Cd2 Mg1 S3 (Cmc2<sub>1</sub>); r2SCAN (remark: signs depend on the cell's orientation); second-order non-linear optical coefficient d33 8.25 pm/V; second-order non-linear optical coefficient d32 -4.37 pm/V; second-order non-linear optical coefficient d31 -3.93 pm/V
As1 Bi2 S2 (C2/m), at 300 K; r2SCAN+rVV10; third-order force as a percentage of the second-order force for classical thermal displacements 18; percent 4-phonon contribution to τ⁻¹ of heat-carrying phonons 12; percentage of κ<sub>lat</sub> carried by phonon coherences 6
Au11 Ca1 Pd1 (C2/m); r2SCAN; σ<sub>abs</sub>/V for a small spherical nanoparticle in water at λ = 400–700 nm 24 μm²/μm³; σ<sub>abs</sub>/V for a small spherical nanoparticle in water at λ = 700–1350 nm 4.3 μm²/μm³
CaMn4Al8 (I4/mmm); r2SCAN; max. phonon frequency 395 cm-1; mean vibrational frequency 231 cm-1; Debye temperature θ<sub>D</sub> from the average phonon frequency 442 K; width of the widest forbidden frequency range between phonon bands 0 cm-1; energy of zero-point lattice vibrations 42.9 meV atom⁻¹; isochoric specific heat capacity (298 K) 0.611 kJ/(kg K)
H8 Li1 N1 O8 P2 (P2<sub>1</sub>/c); r2SCAN+rVV10 shifted to the HSE06 gap; static refractive index n(0) 1.52; electronic dielectric constant 2.33; refractive index at a wavelength of 589 nm 1.53; long-wavelength Δn 0.026; birefringence (λ = 589 nm) 0.026; reciprocal dispersive power 90
SrGa2O4 (P21); r2SCAN; spontaneous electric polarisation (P<sub>s</sub>) 3.2 μC/cm2; upper limit of the energy barrier to polarisation reversal 20.3 meV atom⁻¹; upper limit on the depth of the polar energy well 10.6 meV atom⁻¹; upper limit of the intrinsic coercive field 194 MV/cm; E<sub>nonpolar</sub> − E<sub>polar</sub> 10.6 meV atom⁻¹
Na2CaUCl8 (P2/m); r2SCAN+U; energy above the ground-state hull 32 meV atom⁻¹; mass density 2.94 g/cm3
La2 Ru1 Zn16 (R3m), 99Ru Mössbauer resonance; r2SCAN; Ru IS vs. Ru metal -0.55 mm/s; electric quadrupole interaction parameter eQV_zz for ruthenium 0.26 mm/s; Ru-site V<sub>zz</sub> 3.38 ×10²¹ V/m²; EFG asymmetry parameter η at the Ru site 0.00
As1 Nb1 V1 (Pnma); r2SCAN (remark: metallic, and in good metals electrons carry most of the heat); K/μ 2.21; speed of longitudinal sound waves 6.37 km/s; transverse sound velocity 3.38 km/s; Debye velocity 3.78 km/s; characteristic Debye temperature Θ 455 K; κ<sub>ph</sub>,min 1.2 W m⁻¹ K⁻¹
amorphous Ta53Nb47 oxide; r2SCAN+rVV10 (remark: a learned potential made the glass; the cells have voids; this method failed its lab check; its conductivities tend to be low); Allen-Feldman thermal conductivity at 300 K 0.623 W m⁻¹ K⁻¹; thermal diffusivity κ/(ρc) at 300 K 0.312 mm²/s
Pd16 Si7 Ti6 (Fm-3m); r2SCAN; net magnetization 0.00 μB per atom
VSe<sub>2</sub> (vanadium diselenide) (P6<sub>3</sub>mc); rVV10; lowest ω<sub>opt</sub>(Γ) (< 0 if imaginary) 23.73 cm-1
Fe1 Ge1 Mg1 O12 P3 (R3c); r2SCAN+U; largest local moment 3.98 μB; magnetization 0.00 T; energy advantage of parallel spin alignment over the best alternative arrangement -18 meV per magnetic atom
Au2(SeO3)2(SeO4) (Cmc21), interstitial Au; r2SCAN+rVV10 with HSE06 band edges (remark: further charges may be stable); (+2/+1) double donor level above the valence band 0.61 eV; (+2/+1) double donor level below the conduction band 2.06 eV
tetragonal Sr<sub>2</sub>ZnN<sub>2</sub>(001) covered by fcc Al(100); r2SCAN+rVV10 with HSE06 band edges (remark: this method failed a lab check: a barrier's change between two metals on one substrate); n-SBH 1.20 eV; p-SBH 0.421 eV
Au1 Cs1 S1 (Cmcm); PBEsol; static k value 9.3
Cu1 Gd1 Se3 Sr1 (Pnma); r2SCAN+rVV10; energy above the ground-state hull 0.0 meV atom⁻¹; energy of cohesion 4.87 eV atom⁻¹; mass density 6.17 g/cm3
LaOCl on PbI2; r2SCAN+rVV10; interlayer adhesion energy 8.93 meV/Å²; van der Waals gap 3.50 Å; interfacial dipole -0.0115 eV
C<sub>9</sub>H<sub>5</sub>N (P-1); r2SCAN+rVV10 shifted to the HSE06 gap; computed absorption onset relative to the band gap 0.15 eV; photon energy at which the direct absorption coefficient reaches 10 μm⁻¹ 3.99 eV; direct-transition absorption coefficient α(589 nm) 0.00 per μm; ideal solar cell efficiency η (thickness L = 0.5 μm, direct absorption) 0.1 %
Ni3 Pt1 (Cmmm); r2SCAN; computed energy gap 0.00 eV
LiDyO2 (Pnma); r2SCAN; elastic tensor component C<sub>11</sub> 233 GPa; elastic tensor component C<sub>12</sub> 74.4 GPa; elastic tensor component C<sub>13</sub> 95.3 GPa; elastic tensor component C<sub>22</sub> 248 GPa; elastic tensor component C<sub>23</sub> 70.8 GPa; elastic tensor component C<sub>33</sub> 208 GPa
monoclinic Sr<sub>2</sub>ScSbO<sub>6</sub>, vacancy on the O sublattice, site 4e at 0.31 0.23 0.03; r2SCAN with HSE06 band edges (remark: further charges may be stable); (+2/+1) double donor level above the valence band 2.59 eV; (+2/+1) double donor level below the conduction band 3.11 eV; (+1/0) donor level above the valence band 2.63 eV; donor ionization energy (+1/0) 3.08 eV
Cu2 Gd1 O4 (C2/c); r2SCAN; mass density 7.43 g/cm3; formation energy with respect to competing phases -63 meV atom⁻¹; energy of cohesion 5.17 eV atom⁻¹
Cr1 O8 Ta2 Zn2 (P-1); r2SCAN+U; electron effective mass m<sub>n</sub>* (density of states) 6.0 mₑ; N<sub>C</sub> (300 K) 3.7e+20 cm^-3; energy of the next same-spin conduction band above the lowest conduction band 0.21 eV; density of states effective mass of holes 22 mₑ; effective density of states in the valence band at 300 K 2.6e+21 cm^-3; energy offset ΔE to the next same-spin valence band 1.04 eV
Ni5 Pt6 Ti1 (C2/m); r2SCAN; D(E<sub>F</sub>) with spin-orbit interaction 0.95 per eV per atom; SOC-corrected cohesive energy 5.20 eV atom⁻¹
Bi12 Cl2 Rh3 (Fddd); r2SCAN+rVV10; Rh 4d projected DOS at the Fermi level (states/eV per Rh atom) 0.094; Bi 6s projected DOS at the Fermi level (states/eV per Bi atom) 0.006; Bi 6p projected DOS at the Fermi level (states/eV per Bi atom) 0.083; Cl 3p projected DOS at the Fermi level (states/eV per Cl atom) 0.013
Ir3 Mg2 Ni1 Sn4 (P-4m2); r2SCAN; elastic tensor component C<sub>11</sub> 124 GPa; elastic tensor component C<sub>12</sub> 100 GPa; elastic tensor component C<sub>13</sub> 105 GPa; elastic tensor component C<sub>33</sub> 206 GPa; elastic tensor component C<sub>44</sub> 9.1 GPa; elastic tensor component C<sub>66</sub> 33.9 GPa
As1 B3 P2 (Pmm2), at 8 GPa; evGW@r2SCAN; computed energy gap 1.93 eV
a-ZrB (atomic ratio Zr:B = 62:38); r2SCAN (remark: a learned potential made the glass; this method failed its lab check); total thermal conductivity κ<sub>tot</sub> at 100 K 1.61 W m⁻¹ K⁻¹; total thermal conductivity κ<sub>tot</sub> at 150 K 2.27 W m⁻¹ K⁻¹; total thermal conductivity κ<sub>tot</sub> at 200 K 2.90 W m⁻¹ K⁻¹; total thermal conductivity κ<sub>tot</sub> at 250 K 3.52 W m⁻¹ K⁻¹; total thermal conductivity κ<sub>tot</sub> at 400 K 5.39 W m⁻¹ K⁻¹; total thermal conductivity κ<sub>tot</sub> at 500 K 6.64 W m⁻¹ K⁻¹
CoF2 (Pnma); r2SCAN+U; electron effective mass m<sub>n</sub>* (density of states) 23 mₑ; N<sub>C</sub> (300 K) 2.8e+21 cm^-3; energy of the next same-spin conduction band above the lowest conduction band 0.00 eV; hole effective mass 29 mₑ; density of states effective mass of holes 32 mₑ; effective density of states in the valence band at 300 K 4.5e+21 cm^-3
Ir3 Nb3 Rh2 (Immm); r2SCAN; Rh-site V<sub>zz</sub> -1.31 ×10²¹ V/m²
Nb3 Ru4 Zn1 (P4/mmm); r2SCAN; atomic volume 15.1 A^3/atom